First-principles data

| formula | symmetry | functional | result |
|---|---|---|---|
| monoclinic NiPd4Pt | #12 | r2SCAN | E above hull 19 meV per atom; E_coh 4.49 eV/atom; DOS at the Fermi level 1.01 per eV per atom; bare Sommerfeld coefficient 14.22 mJ/(mol K²); calculated density 12.98 g cm⁻³; formation energy E_f calculated with spin–orbit coupling (SOC) -0.028 eV/atom |
| rhombohedral As2Ni4Sr | #166 | r2SCAN | E above hull 43 meV per atom; E_coh 4.24 eV/atom; DOS at the Fermi level 0.59 per eV per atom; bare Sommerfeld coefficient 9.73 mJ/(mol K²); calculated density 7.23 g cm⁻³ |
| tetragonal Sc5Y3 | #123 | r2SCAN | E above hull 83 meV per atom; E_coh 3.98 eV/atom; DOS at the Fermi level 1.41 per eV per atom; bare Sommerfeld coefficient 26.56 mJ/(mol K²); calculated density 3.59 g cm⁻³ |
| Ti2Rh2Zn | Immm | r2SCAN | E above hull 172 meV per atom; E_coh 4.91 eV/atom; DOS at the Fermi level 0.73 per eV per atom; bare Sommerfeld coefficient 8.65 mJ/(mol K²); calculated density 7.90 g cm⁻³ |